{"formula": "BiScS₃", "sg": "R3m", "xc": "r2SCAN+rVV10, harmonic, at constant volume", "harmonic heat capacity at 298 K by r2SCAN [J/(mol K)]": 115.0}
{"formula": "zinc-blende CdSe", "sg": "F-43m", "measured": "CdSe (wurtzite (α), P63mc): heat capacity = 49.43 J/(mol K) (298.15 K)", "xc": "r2SCAN+rVV10, harmonic, at constant volume", "harmonic heat capacity at 298 K by r2SCAN [J/(mol K)]": 48.0}
{"formula": "AgSbTe", "sg": "Pnma", "xc": "r2SCAN+rVV10, harmonic, at constant volume", "harmonic heat capacity at 298 K by r2SCAN [J/(mol K)]": 72.9}
{"formula": "Hg₂SnSiP₄", "sg": "I-4", "xc": "r2SCAN, harmonic, at constant volume", "harmonic heat capacity at 298 K by r2SCAN [J/(mol K)]": 176.8}
{"formula": "Hf3AlC2 MAX phase", "sg": "P63/mmc", "xc": "r2SCAN, harmonic, at constant volume", "harmonic heat capacity at 298 K by r2SCAN [J/(mol K)]": 120.6}
{"formula": "Nb₁₅OsB₁₆", "sg": "Cmm2", "xc": "r2SCAN, harmonic, at constant volume", "harmonic heat capacity at 298 K by r2SCAN [J/(mol K)]": 586}
{"formula": "rock-salt CaO", "sg": "Fm-3m", "measured": "heat capacity = 42.8 J/(mol K) (lime, 298 K)", "xc": "r2SCAN, harmonic, at constant volume", "harmonic heat capacity at 298 K by r2SCAN [J/(mol K)]": 41.8}
{"formula": "CsBi₃Se₅", "sg": "Pnma", "xc": "r2SCAN+rVV10, harmonic, at constant volume", "harmonic heat capacity at 298 K by r2SCAN [J/(mol K)]": 219.6}
{"formula": "NbNiB₃", "sg": "Cmcm", "xc": "r2SCAN, harmonic, at constant volume", "harmonic heat capacity at 298 K by r2SCAN [J/(mol K)]": 85.5}
{"formula": "V3Ru5CuGe", "sg": "R-3m", "xc": "r2SCAN, harmonic, at constant volume", "harmonic heat capacity at 298 K by r2SCAN [J/(mol K)]": 230}
{"formula": "AcAsS", "sg": "P2₁/m", "xc": "r2SCAN, harmonic, at constant volume", "harmonic heat capacity at 298 K by r2SCAN [J/(mol K)]": 71.1}
{"formula": "Ag₄Cd₃Al", "sg": "P4/mmm", "xc": "r2SCAN, harmonic, at constant volume", "harmonic heat capacity at 298 K by r2SCAN [J/(mol K)]": 194.4}
{"formula": "MgZn₄O₅", "sg": "C2/m", "case": "element: O", "xc": "r2SCAN, harmonic, at constant volume", "harmonic heat capacity at 298 K by r2SCAN [J/(mol K)]": 207}
{"formula": "Ti5CN4", "sg": "R-3m", "xc": "r2SCAN, harmonic, at constant volume", "harmonic heat capacity at 298 K by r2SCAN [J/(mol K)]": 181}
{"formula": "ScSe₂", "sg": "C2/m", "xc": "r2SCAN, harmonic, at constant volume", "harmonic heat capacity at 298 K by r2SCAN [J/(mol K)]": 70.8}
{"formula": "AlGeO₃", "sg": "P-31m", "xc": "r2SCAN, harmonic, at constant volume", "harmonic heat capacity at 298 K by r2SCAN [J/(mol K)]": 84.0}
{"formula": "La₂NiPt", "sg": "Amm2", "xc": "r2SCAN, harmonic, at constant volume", "harmonic heat capacity at 298 K by r2SCAN [J/(mol K)]": 98.4}
{"formula": "Y₂VO₄(AsO₄)", "sg": "I-4m2", "xc": "r2SCAN, harmonic, at constant volume", "harmonic heat capacity at 298 K by r2SCAN [J/(mol K)]": 220}
{"formula": "beta-Al₂TiO₅", "measured": "heat capacity = 136.4 J/(mol K) (298 K)", "xc": "r2SCAN, harmonic, at constant volume", "harmonic heat capacity at 298 K by r2SCAN [J/(mol K)]": 134.4}
{"formula": "NaCd₂InTe₄", "sg": "I-42m", "xc": "r2SCAN+rVV10, harmonic, at constant volume", "harmonic heat capacity at 298 K by r2SCAN [J/(mol K)]": 193.6}
{"formula": "Ga₁₅BiSb₁₆", "sg": "I-43m", "case": "element: Bi", "xc": "r2SCAN+rVV10, harmonic, at constant volume", "harmonic heat capacity at 298 K by r2SCAN [J/(mol K)]": 762}
{"formula": "Ca4SiTe2", "sg": "I-42d", "xc": "r2SCAN, harmonic, at constant volume", "harmonic heat capacity at 298 K by r2SCAN [J/(mol K)]": 166.6}
{"formula": "CaCu₄P₂", "sg": "P2₁/c", "xc": "r2SCAN, harmonic, at constant volume", "harmonic heat capacity at 298 K by r2SCAN [J/(mol K)]": 162.4}
{"formula": "Gd₃Pd₄Zn₄", "sg": "Immm", "xc": "r2SCAN, harmonic, at constant volume", "harmonic heat capacity at 298 K by r2SCAN [J/(mol K)]": 266}
{"formula": "Zn16Ti7GeO32", "sg": "C2", "xc": "r2SCAN, harmonic, at constant volume", "harmonic heat capacity at 298 K by r2SCAN [J/(mol K)]": 1086}
{"formula": "VTc₂Ge", "sg": "Fm-3m", "xc": "r2SCAN+rVV10, harmonic, at constant volume", "harmonic heat capacity at 298 K by r2SCAN [J/(mol K)]": 92.0}
{"formula": "Ba₄Ge₃O₁₀", "sg": "C2/c", "xc": "r2SCAN, harmonic, at constant volume", "harmonic heat capacity at 298 K by r2SCAN [J/(mol K)]": 337}
{"formula": "LaIrGe₃", "sg": "I4mm", "xc": "r2SCAN, harmonic, at constant volume", "harmonic heat capacity at 298 K by r2SCAN [J/(mol K)]": 119.0}
{"formula": "Be₄ThN₄", "sg": "Cmmm", "xc": "r2SCAN, harmonic, at constant volume", "harmonic heat capacity at 298 K by r2SCAN [J/(mol K)]": 126.0}
{"formula": "Ti₃B₄", "sg": "Immm", "xc": "r2SCAN, harmonic, at constant volume", "harmonic heat capacity at 298 K by r2SCAN [J/(mol K)]": 113.4}
{"formula": "ScHfN₂", "sg": "P4/mmm", "case": "element: Hf", "xc": "r2SCAN, harmonic, at constant volume", "harmonic heat capacity at 298 K by r2SCAN [J/(mol K)]": 76.0}
{"formula": "MgHf₉Ga₂Sb₄", "sg": "I-42m", "case": "element: Sb", "xc": "r2SCAN+rVV10, harmonic, at constant volume", "harmonic heat capacity at 298 K by r2SCAN [J/(mol K)]": 382}